{"formula": "InGaSb2", "sg": "P4/mmm", "xc": "DFT-PBEsol", "formation energy [eV/atom]": 0.0}
{"formula": "KRuO3", "sg": "R-3", "xc": "DFT-r2SCAN", "formation energy [eV/atom]": -1.4}
{"formula": "IrSbTe", "sg": "P213, #198", "xc": "r2SCAN+D4", "formation energy [eV/atom]": -0.5}
{"formula": "LiNdSe2", "sg": "R-3m", "xc": "r2SCAN+rVV10", "formation energy [eV/atom]": -1.9}
{"formula": "VFe2Co", "sg": "Fm-3m", "xc": "DFT-PBE", "formation energy [eV/atom]": -0.1}
{"formula": "SrBiI", "sg": "Imm2, #44", "xc": "r2SCAN+rVV10", "formation energy [eV/atom]": -1.4}
{"formula": "MoZrN2", "sg": "P4/nmm, #129", "xc": "DFT-PBEsol", "formation energy [eV/atom]": -1.1}
{"formula": "YThB2N2", "sg": "Pmma, #51", "xc": "DFT-r2SCAN", "formation energy [eV/atom]": -1.4}